Calculated properties

r²SCAN+rVV10 gives orthorhombic trithallium lead pentabromide an energy above hull of 0.0 meV/atom, a cohesive energy of 2.95 eV/atom, a density of 6.98 g/cm³ and a formation energy with spin-orbit coupling of -0.912 eV/atom. When Tl3PbBr5 (P212121) is measured, the density is 6.8 g/cm³ (orthorhombic).